Crystal; Space group; Theory; Result
wurtzite MgTe; -; DFT-PBEsol; "cell volume 135.9 Å³; number of formula units Z 2"
Ga3 Ge1 Sb1 Se7; P3m1; rev-vdW-DF2; cell volume (Z = 1) 285.0 Å³
MnRuRhGe; F-43m; vdW-DF2; "cell volume 237.8 Å³; number of atoms in the cell 16"
Ca1 Cs1 I3; Cmcm; DFT-HSE06; cell volume (Z = 4) 911.6 Å³